compound & space group & system & method & remark & result \\
\hline
CuBS$_2$(110) grown on K$_2$PtS$_2$(001) & - & - & r2SCAN+rVV10 with HSE06 band edges & - & valence band step from K$_2$PtS$_2$ to CuBS$_2$ -1.63 eV; conduction band step from K$_2$PtS$_2$ to CuBS$_2$ -1.29 eV \\
monoclinic In$_3$AsP$_2$ & Cc & - & r2SCAN+rVV10 & - & magnetic moment per atom 0.00 μB per atom \\
monoclinic rubidium yttrium neptunium sulfide Rb$_2$Y$_2$NpS$_6$ & C2/m & - & r2SCAN+rVV10 & - & spacing between the uppermost valence band and the next one of like spin 0.00 eV \\
tetragonal samarium ruthenium boride SmRu$_4$B$_4$ & I4$_1$/acd & - & r2SCAN & - & color coordinate L* 80; CIELAB a* -1; CIE 1976 b* coordinate 3; CIE 1976 a,b chroma 3 \\
orthorhombic BaBr$_2$ & - & - & r2SCAN-L & - & computed direct gap E$_g$^dir 4.58 eV \\
rhombohedral thallium manganese selenide TlMnSe$_2$ & R-3m & - & r2SCAN & - & imaginary part of the interband dielectric function at 0.5 eV 42; imaginary part of the interband dielectric function at 0.75 eV 24; imaginary part of the interband dielectric function at 1 eV 12; imaginary part of the interband dielectric function at 1.25 eV 10; imaginary part of the interband dielectric function at 1.5 eV 6.9; imaginary part of the interband dielectric function at 2 eV 7.3 \\
Ti2Co6B & Fm-3m & Pd substituting for Co, 1 in 24 & r2SCAN & doubtful & near-Fermi-level density of states (DOS, window half-width ≈ 0.4 eV) 0.381 states/eV per atom; near-E$_F$ spin polarization -48.41 %; M$_{tot}$ per cell 10.72 Bohr magnetons; largest atomic spin magnetic moment 0.876 Bohr magnetons \\
tetragonal Ca-Zn compound Ca$_4$Zn & I4/mmm & - & r2SCAN & - & average Bader charge of Ca 0.55 e; average Bader charge of Zn -2.06 e \\
rhombohedral potassium cerium actinium oxide K$_3$CeAc$_3$O$_8$ & R-3m & - & r2SCAN with spin–orbit coupling & - & SOC-corrected r2SCAN band gap 2.32 eV \\
monoclinic CSi$_2$Ge$_2$ & Cm & - & HSE06 & - & near-Fermi-level density of states (DOS, window half-width ≈ 0.2 eV) 0.022 states/eV per atom \\
orthorhombic barium strontium rhodium phosphide BaSrRhP & Amm2 & - & r2SCAN+rVV10 & - & imaginary part of the interband dielectric function at 3 eV 10; imaginary part of the interband dielectric function at 5 eV 6.5 \\
monoclinic radium uranium nitride Ra$_4$UN$_4$ & C2/m & - & r2SCAN+rVV10 & - & computed E$_g$ (1L) 0.00 eV \\